With DFT-PBE, we obtain for wurtzite InN [P63mc] a unit cell volume (Z = 2) of 63.87 Å³.
With PBEsol+D3, we obtain for SrZn$_{2}$As$_{2}$ [P-3m1] a unit cell volume (5 atoms) of 106.9 Å³ and a volume per atom of 21.39 Å³.
Calculations on CaMgO$_{2}$ [P4/mmm] with PBE+D3 yield a unit cell volume of 48.38 Å³ and a number of formula units Z of 1.
Calculations on Cs2Sc6S9 [P-31m] with r2SCAN+rVV10 yield a unit cell volume (Z = 1) of 402.6 Å³.
Calculations on AlGaSbAs [Cm] with DFT-PBEsol yield a unit cell volume of 413.9 Å³, a number of atoms in the cell of 16 and a volume per atom of 25.87 Å³.
With r2SCAN+U, we obtain for Mg3Mn2TiO6 [C2] a unit cell volume of 243.4 Å³ and a number of formula units Z of 2.
With PET-OMAD-S (machine-learned potential), we obtain for MgHg3Te4 [R3m] a unit cell volume (hexagonal axes) of 823.1 Å³ and a number of atoms in the cell of 24.
Calculations on ScMg$_{2}$Zn$_{6}$ [P6/mmm] with DFT (r2SCAN) yield a unit cell volume of 150.4 Å³, a number of formula units Z of 1 and a volume per atom of 16.71 Å³.
Calculations on AgAl$_{7}$ [Fmmm] with EAM (force field) yield a unit cell volume (32 atoms) of 533.0 Å³ and a volume per atom of 16.66 Å³.
With SevenNet-0 (machine-learned potential), we obtain for TaSi2 [I4/mmm] a unit cell volume of 90.16 Å³ and a number of atoms in the cell of 6.
Calculations on SrLa2AlThN3 [I4mm, no. 107] with DFT (r2SCAN) yield a unit cell volume of 356.5 Å³ and a number of formula units Z of 2.
With DFT (r2SCAN), we obtain for Ta$_{3}$Si [P4$_{2}$/n] a unit cell volume (Z = 8) of 537.0 Å³.
With DFT (r2SCAN), we obtain for Cu$_{2}$PSe$_{4}$ [I-42m] a unit cell volume of 315.0 Å³ and a number of formula units Z of 2.
With DFT (r2SCAN), we obtain for CsAlS2 [C2/c] a unit cell volume (Z = 4) of 501.1 Å³.
With WC, we obtain for Sn5SSe4 [C2/m] a unit cell volume of 514.1 Å³ and a number of formula units Z of 2.
Calculations on LiSrP [P6$_{3}$/mmc] with DFT-PBEsol yield a unit cell volume (6 atoms) of 129.4 Å³.